Computed values

HfZrO4 (space group Cmmm, orthorhombic), substitutional iron on the hafnium site; r2SCAN with HSE06 band edges; spectral width of the emission at T = 300 K (h⁺ capture, initial q = -2): 0.62 eV